cubic In₄Pd₄Co₄Zr₃Hf in P4̄3m, No. 215
functional: PBEsol+DMFT
Sommerfeld coefficient γ: 109.10 mJ/(mol K²)

tetragonal GaZnRh₂ in P4/mmm, No. 123
functional: PBEsol+DMFT
Sommerfeld coefficient γ: 3.040 mJ/(mol K²)